Task: estimate the r2SCAN result for Ce5AmN6 (C2/m).
Answer: mean atomic volume 16.2 Å³ per atom

Task: estimate the r²SCAN+rVV10, from the Fermi surface result for Li4CdIn3 (Im-3m).
Answer: ⟨ħω_p⟩ 7.39 eV

Q: What does r2SCAN give for AgCrTeO6 (Cc)?
A: The rms displacement u_rms of Ag along [100] at T = 298 K is 0.078 angstrom, the square root of the b-axis mean-square displacement of Ag at 298 K is 0.085 angstrom, the r.m.s. amplitude of thermal vibration of Ag along the c-axis at T = 298 K is 0.081 angstrom, the rms displacement u_rms of Cr along [100] at T = 298 K is 0.065 angstrom, the square root of the b-axis mean-square displacement of Cr at 298 K is 0.065 angstrom and the r.m.s. amplitude of thermal vibration of Cr along the c-axis at T = 298 K is 0.084 angstrom.

Task: estimate the HSE06 result for the (11-20) ZrTiNi2Ge2 surface (R3m) (4.0 Å film).
Answer: theoretical E_gap 0.75 eV

Task: estimate the r2SCAN result for iron germanide (Pnma).
Answer: NN Fe–Ge separation 2.38 angstrom

Q: What does r2SCAN give for LiNd2IrO6 (P21/c)?
A: The vibrational Helmholtz free energy at 50 K is 61 meV atom⁻¹, the vibrational Helmholtz free energy at 100 K is 59 meV atom⁻¹, the vibrational Helmholtz free energy at 200 K is 49 meV atom⁻¹, the vibrational Helmholtz free energy at 298 K is 31 meV atom⁻¹, the vibrational Helmholtz free energy at 600 K is -61 meV atom⁻¹ and the vibrational Helmholtz free energy at 1000 K is -239 meV atom⁻¹.

Task: estimate the r²SCAN+rVV10 result for the P4/mbm Nb3Si2(100)/I41/a BaWO4(112) interface.
Answer: shortest interatomic distance across the interface 1.95 angstrom and interface dipole Δ 0.118 eV

Q: What does r2SCAN give for SmMoO4F (P21/c)?
A: The C46 is 4.5 GPa.